Computed values

With r²SCAN+rVV10, we obtain for Y5GeBi4 in I4/m (remark: metallic, and in good metals electrons carry most of the heat) a B/G ratio of 1.95, a longitudinal sound velocity of 3.73 km/s, a S-wave velocity VS of 2.06 km/s, a Debye sound velocity vD of 2.29 km/s, a T_Debye of 220 K and a minimum phonon thermal conductivity of 0.45 W m⁻¹ K⁻¹.
With r2SCAN, we obtain for monoclinic Hf2ZrNiPd3As4 in #6 (remark: metallic, and in good metals electrons carry most of the heat) a B/G ratio of 2.36, a longitudinal sound velocity of 4.71 km/s, a S-wave velocity VS of 2.45 km/s, a Debye sound velocity vD of 2.74 km/s, a T_Debye of 314 K and a minimum phonon thermal conductivity of 0.79 W m⁻¹ K⁻¹.
Calculations on orthorhombic ordered Ba2.5Sr2.5Bi3 in #38 with r²SCAN+rVV10 (remark: metallic, and in good metals electrons carry most of the heat) yield a B/G ratio of 1.48, a longitudinal sound velocity of 3.00 km/s, a S-wave velocity VS of 1.79 km/s, a Debye sound velocity vD of 1.98 km/s, a T_Debye of 171 K and a minimum phonon thermal conductivity of 0.31 W m⁻¹ K⁻¹.
With r2SCAN, we obtain for trigonal InZrTaO6 in #163 a B/G ratio of 2.16, a longitudinal sound velocity of 6.30 km/s, a S-wave velocity VS of 3.37 km/s, a Debye sound velocity vD of 3.77 km/s, a T_Debye of 484 K and a minimum phonon thermal conductivity of 1.4 W m⁻¹ K⁻¹.